Computed values

ordered BaSe0.5Te0.5 [R-3m] was studied in r2SCAN, where its lowest optical phonon at the zone centre (negative if imaginary) equals 70.53 cm⁻¹, its mean linear thermal expansion coefficient at 300 K equals 13.97 10⁻⁶/K, its mean Grüneisen parameter at 300 K equals 1.423, its heat capacity at constant pressure at 300 K equals 49.98 J/(mol K) and its entropy at 298.15 K equals 95.94 J/(mol K).
Within PBEsol+DMFT, PdCo2Ge2 [P4/mbm] is found to have an electronic heat capacity coefficient γ of 10.290 mJ/(mol K²).
Within r2SCAN+rVV10, harmonic, PdSbAs [Pmn21] is found to have a top of the phonon spectrum by r2SCAN of 229 cm⁻¹, a vibrational entropy at 298 K by r2SCAN of 104.7 J/(mol K), a most imaginary phonon (negative, or 0 if there is none) by r2SCAN of 0 cm⁻¹, a root-mean-square displacement of Sb along one axis at 0 K by r2SCAN of 0.0354 Å, a mean frequency of Sb's vibrations by r2SCAN of 136 cm⁻¹ and a mean force constant of Sb by r2SCAN of 153 N/m.
intermetallic MoRhIr4 [Cmmm] was studied in r2SCAN, where its energy above hull equals 41 meV/atom, its cohesive energy equals 6.80 eV/atom, its states at Fermi level equals 0.64 per eV per atom, its unenhanced Sommerfeld coefficient equals 9.06 mJ/(mol K²), its density equals 18.76 g/cm³ and its formation energy with spin-orbit coupling equals -0.209 eV/atom.
Within r2SCAN+rVV10, LiSe2Br6 [C2/m] is found to have an energy above hull of 63 meV/atom, a cohesive energy of 2.20 eV/atom, a states at Fermi level of 0.18 per eV per atom, an unenhanced Sommerfeld coefficient of 3.78 mJ/(mol K²) and a density of 4.10 g/cm³.
Within PBEsol+DMFT, Ni3Cd [I4/mmm] (on the lattice of Ni3Zn) is found to have an electronic heat capacity coefficient γ of 28.636 mJ/(mol K²).
Within r2SCAN, intermetallic CuAu3Zn4 [R-3m] is found to have an energy above hull of 20 meV/atom, a cohesive energy of 2.69 eV/atom, a states at Fermi level of 0.24 per eV per atom, an unenhanced Sommerfeld coefficient of 4.48 mJ/(mol K²), a density of 12.75 g/cm³ and a formation energy with spin-orbit coupling of -0.192 eV/atom.
Mg8RuIr2 [Immm] was studied in r2SCAN, where its energy above hull equals 71 meV/atom, its cohesive energy equals 3.33 eV/atom, its states at Fermi level equals 0.35 per eV per atom, its unenhanced Sommerfeld coefficient equals 9.0 mJ/(mol K²), its density equals 5.89 g/cm³ and its formation energy with spin-orbit coupling equals -0.206 eV/atom.
Within r2SCAN, intermetallic CrIr5 [P-62m] is found to have an energy above hull of 86 meV/atom, a cohesive energy of 6.61 eV/atom, a states at Fermi level of 0.85 per eV per atom, an unenhanced Sommerfeld coefficient of 12.06 mJ/(mol K²), a density of 20.12 g/cm³ and a formation energy with spin-orbit coupling of -0.092 eV/atom.
intermetallic NbV2Mo3 [P4/mmm] was studied in r2SCAN, where its energy above hull equals 28 meV/atom, its cohesive energy equals 5.55 eV/atom, its states at Fermi level equals 0.64 per eV per atom, its unenhanced Sommerfeld coefficient equals 9.06 mJ/(mol K²) and its density equals 8.85 g/cm³.
intermetallic SrNiIn4 [Cmcm] was studied in r2SCAN, where its energy above hull equals 16 meV/atom, its cohesive energy equals 3.07 eV/atom, its states at Fermi level equals 0.37 per eV per atom, its unenhanced Sommerfeld coefficient equals 5.28 mJ/(mol K²) and its density equals 7.14 g/cm³.
rock-salt thorium monocarbide was studied in r2SCAN, where its superconducting gap equals 0.91 meV, its gap spread equals 100 %, its London penetration depth equals 75 nm, its coherence length equals 63 nm, its Sommerfeld coefficient with phonon enhancement equals 3.2 mJ/(K² mol of formula units) and its states of both spins at Fermi level equals 0.40 per eV per atom. Experimentally, ThC (Fm-3m) has a Sommerfeld coefficient of 2.92 mJ/(mol K²).
BaCuSeO6 [P312] (in the unit cell of BaCuTeO6) was studied in PBEsol+DMFT, where its electronic heat capacity coefficient γ equals 10.188 mJ/(mol K²).
Within r2SCAN, intermetallic MgCo4Zn8 [I4/mmm] is found to have an energy above hull of 32 meV/atom, a cohesive energy of 2.55 eV/atom, a states at Fermi level of 0.29 per eV per atom, an unenhanced Sommerfeld coefficient of 9.0 mJ/(mol K²) and a density of 7.33 g/cm³.
intermetallic Mg4HfAu5 [P4/mmm] was studied in r2SCAN, where its energy above hull equals 19 meV/atom, its cohesive energy equals 3.62 eV/atom, its states at Fermi level equals 0.34 per eV per atom, its unenhanced Sommerfeld coefficient equals 8.1 mJ/(mol K²), its density equals 11.72 g/cm³ and its formation energy with spin-orbit coupling equals -0.598 eV/atom.
Ba2SnBiAs (barium tin bismuth arsenide) [P21/m] was studied in r2SCAN+rVV10, where its isochoric heat capacity (50 K) equals 75.0 J/(mol K), its isochoric heat capacity (100 K) equals 105.5 J/(mol K), its isochoric heat capacity (200 K) equals 119.0 J/(mol K), its isochoric heat capacity (298 K) equals 122.0 J/(mol K), its isochoric heat capacity (600 K) equals 124.0 J/(mol K) and its isochoric heat capacity (1000 K) equals 124.5 J/(mol K).
amorphous Si34Se37Te29 was studied in r2SCAN+rVV10 (remark: a learned potential made the glass), where its vibrational entropy at 300 K equals 4.47 k_B per atom and its zero-point energy equals 36.2 meV/atom.
lacunar spinel Nb4GaS8 (at 8 GPa) was studied in PBEsol+DMFT, where its electronic heat capacity coefficient γ equals 14.05 mJ/(mol K²).
Within r2SCAN, Ba2SrSbO6 [Fm-3m] is found to have an energy above hull of 61 meV/atom, a cohesive energy of 5.00 eV/atom, a states at Fermi level of 0.56 per eV per atom, an unenhanced Sommerfeld coefficient of 13.2 mJ/(mol K²), a density of 5.85 g/cm³ and a formation energy with spin-orbit coupling of -2.450 eV/atom.
PdGa was studied in r2SCAN, where its volume change on forming from the elements equals -13.5 %, its heat of formation equals -128.0 kJ/mol and its energy above competing phases equals -20 kJ/mol.
intermetallic NbIr2Co [P4/mmm] was studied in PBEsol+DMFT, where its electronic heat capacity coefficient γ equals 5.312 mJ/(mol K²).
Within r2SCAN, SnTa4Se8 (tin tantalum selenide) [P63/mmc] is found to have an energy above hull of 0.0 meV/atom, a cohesive energy of 5.13 eV/atom, a states at Fermi level of 0.29 per eV per atom, an unenhanced Sommerfeld coefficient of 8.8 mJ/(mol K²), a density of 7.73 g/cm³ and a formation energy with spin-orbit coupling of -0.869 eV/atom.
intermetallic Pt2AuIn [Cmmm] was studied in r2SCAN, where its energy above hull equals 87 meV/atom, its cohesive energy equals 4.60 eV/atom, its states at Fermi level equals 0.29 per eV per atom, its unenhanced Sommerfeld coefficient equals 2.72 mJ/(mol K²), its density equals 17.27 g/cm³ and its formation energy with spin-orbit coupling equals -0.275 eV/atom.
Within r2SCAN, intermetallic Ta4WRh [P4/mmm] is found to have an energy above hull of 39 meV/atom, a cohesive energy of 7.78 eV/atom, a states at Fermi level of 0.60 per eV per atom, an unenhanced Sommerfeld coefficient of 8.52 mJ/(mol K²), a density of 16.57 g/cm³ and a formation energy with spin-orbit coupling of -0.243 eV/atom.
Within PBEsol+DMFT, intermetallic LuCoAl4 [Cmcm] is found to have an electronic heat capacity coefficient γ of 5.922 mJ/(mol K²).
A (10-11)-oriented surface of Ti2Cr2C3 (titanium chromium carbide) [R-3m] (5.1 Å thick film) was studied in PBEsol+DMFT, where its electronic heat capacity coefficient γ equals 31.066 mJ/(mol K²).
Within PBEsol+DMFT, WRu [Pm-3m] (on the lattice of TiRu) is found to have an electronic heat capacity coefficient γ of 13.406 mJ/(mol K²).
Ca2Au3Sn [Fmmm] was studied in r2SCAN, where its energy above hull equals 58 meV/atom, its cohesive energy equals 3.67 eV/atom, its states at Fermi level equals 0.28 per eV per atom, its unenhanced Sommerfeld coefficient equals 3.96 mJ/(mol K²), its density equals 9.36 g/cm³ and its formation energy with spin-orbit coupling equals -0.729 eV/atom.
intermetallic LaGa2 [P6/mmm] was studied in r2SCAN, where its isochoric heat capacity (50 K) equals 32.7 J/(mol K), its isochoric heat capacity (100 K) equals 56.1 J/(mol K), its isochoric heat capacity (200 K) equals 69.0 J/(mol K), its isochoric heat capacity (298 K) equals 72.0 J/(mol K), its isochoric heat capacity (600 K) equals 74.1 J/(mol K) and its isochoric heat capacity (1000 K) equals 74.7 J/(mol K).
Within r2SCAN, calcium acid pyrophosphate (CaH2P2O7) [C2/c] is found to have a vibrational entropy (50 K) of 14 J/(mol K), a vibrational entropy (100 K) of 49 J/(mol K), a vibrational entropy (200 K) of 119 J/(mol K), a vibrational entropy (298 K) of 178 J/(mol K), a vibrational entropy (600 K) of 319 J/(mol K) and a vibrational entropy (1000 K) of 449 J/(mol K).
Within PBEsol+DMFT, PdNiAuIn [Pmmm] (-2% biaxial strain in the (001) plane) (remark: doubtful: the k-mesh, or the interpolation on it, may be too coarse) is found to have an electronic heat capacity coefficient γ of 3.896 mJ/(mol K²).
Tl2Pt(CN)4 [P21/c] was studied in r2SCAN, where its vibrational entropy (50 K) equals 78 J/(mol K), its vibrational entropy (100 K) equals 154 J/(mol K), its vibrational entropy (200 K) equals 262 J/(mol K), its vibrational entropy (298 K) equals 341 J/(mol K), its vibrational entropy (600 K) equals 497 J/(mol K) and its vibrational entropy (1000 K) equals 623 J/(mol K).